Crystal, Theory, Remark, Electronic contribution to the dielectric constant, Relative permittivity εr (static)
melt-quenched amorphous Hf0.7Sr0.19Zr0.11O1.81, r2SCAN+rVV10, a learned potential made the glass, 4.04, 17.8
"melt-quenched amorphous HfSiOxNy (Hf:Si = 78:22, O:N = 50:50)", r2SCAN+rVV10, a learned potential made the glass, 5.31, 21.2
amorphous Si61Al15Mg13B11 oxynitride with 61% N, r2SCAN+rVV10, a learned potential made the glass, 3.36, 7.51